DFT results

When CaY2Te4 in No. 74 is calculated with r2SCAN+rVV10, the heat capacity Cv at 50 K is 80.5 J/(mol K), the heat capacity Cv at 100 K is 136.5 J/(mol K), the heat capacity Cv at 200 K is 163.1 J/(mol K), the heat capacity Cv at 298 K is 169.4 J/(mol K), the heat capacity Cv at 600 K is 173.6 J/(mol K) and the heat capacity Cv at 1000 K is 174.3 J/(mol K).

When KTbGeS4 in P21 is calculated with r2SCAN+rVV10, the heat capacity Cv at 50 K is 51.1 J/(mol K), the heat capacity Cv at 100 K is 100.8 J/(mol K), the heat capacity Cv at 200 K is 144.2 J/(mol K), the heat capacity Cv at 298 K is 158.9 J/(mol K), the heat capacity Cv at 600 K is 170.1 J/(mol K) and the heat capacity Cv at 1000 K is 172.9 J/(mol K).

We ran r²SCAN on MgNiGe in No. 62 and found that its vibrational entropy at 50 K is 6.9 J/(mol K), its vibrational entropy at 100 K is 26.7 J/(mol K), its vibrational entropy at 200 K is 64.5 J/(mol K), its vibrational entropy at 298 K is 91.2 J/(mol K), its vibrational entropy at 600 K is 141.6 J/(mol K) and its vibrational entropy at 1000 K is 179.4 J/(mol K).

When Gd5Sn3 in No. 193 is calculated with r²SCAN, the E above hull is 20 meV atom⁻¹, the cohesion energy is 4.56 eV atom⁻¹, the DOS at EF is 0.29 per eV per atom, the γ_band is 5.52 mJ/(mol K²), the density is 7.98 g/cm³ and the spin-orbit-corrected formation energy per atom is -0.826 eV atom⁻¹.

When MgZr3O in No. 63 is calculated with r²SCAN, the E above hull is 85 meV atom⁻¹, the cohesion energy is 5.46 eV atom⁻¹, the DOS at EF is 0.56 per eV per atom, the γ_band is 6.55 mJ/(mol K²) and the density is 5.63 g/cm³.

We ran r²SCAN on Na2Tl3OsO6 in No. 12 and found that its E above hull is 13 meV atom⁻¹, its cohesion energy is 3.97 eV atom⁻¹, its DOS at EF is 0.20 per eV per atom, its γ_band is 5.8 mJ/(mol K²), its density is 8.62 g/cm³ and its spin-orbit-corrected formation energy per atom is -1.143 eV atom⁻¹.

When ScNbP in Pnma is calculated with r2SCAN, harmonic, the upper-to-lower edge frequency ratio of the lowest phonon band gap (r2SCAN, 1 if no gap) is 1.05, the r2SCAN ZPE is 44.8 meV atom⁻¹ and the vibrational entropy S_vib at 298 K (r2SCAN) is 72.0 J/(mol K).

When CaAuZn2 in Cmcm is calculated with r²SCAN, the E above hull is 36 meV atom⁻¹, the cohesion energy is 2.60 eV atom⁻¹, the DOS at EF is 0.48 per eV per atom, the γ_band is 4.56 mJ/(mol K²), the density is 7.87 g/cm³ and the spin-orbit-corrected formation energy per atom is -0.504 eV atom⁻¹.

We ran PBEsol+DMFT on MnCoHfSi2 in No. 119 and found that its electronic specific heat coefficient is 11.410 mJ/(mol K²).

When Mg3HgTe4 in P-43m is calculated with r2SCAN+rVV10, the heat capacity Cv at 50 K is 87.2 J/(mol K), the heat capacity Cv at 100 K is 139.2 J/(mol K), the heat capacity Cv at 200 K is 178.4 J/(mol K), the heat capacity Cv at 298 K is 189.6 J/(mol K), the heat capacity Cv at 600 K is 196.8 J/(mol K) and the heat capacity Cv at 1000 K is 198.4 J/(mol K).

When GdCoSi2 in No. 63 is calculated with r²SCAN, the E above hull is 0.0 meV atom⁻¹, the cohesion energy is 5.24 eV atom⁻¹, the DOS at EF is 0.42 per eV per atom, the γ_band is 3.96 mJ/(mol K²) and the density is 6.92 g/cm³.

When Au2Pb with 2 of 16 Au atoms replaced by Pt and 4 of 8 Pb atoms by Zn is calculated with r²SCAN (remark: it fails the test of stability), the volume change relative to the constituent elements is 2.23 %, the formation energy is -0.0757 eV/atom and the energy above competing phases is 0.1108 eV/atom.